| Compound | Space group | Theory | Result |
|---|---|---|---|
| Ag<sub>3</sub>CuIn<sub>2</sub>(SO<sub>4</sub>)<sub>6</sub> | P-1 | r2SCANh | cell volume 468.4 Å³; number of formula units Z 1; volume per atom 13.01 Å³ |
| heazlewoodite-type Ni<sub>3</sub>Se<sub>2</sub> | - | PBEsol | cell volume (hexagonal axes) 218.0 Å³; number of atoms in the cell 15 |
| Cd<sub>2</sub>AsCl | R-3m | AM05 | cell volume (hexagonal axes) 279.4 Å³; number of formula units Z 3 |
| TaWAl<sub>2</sub> | Pm | PET-OMat-S (machine-learned potential) | cell volume 64.41 Å³; number of formula units Z 1 |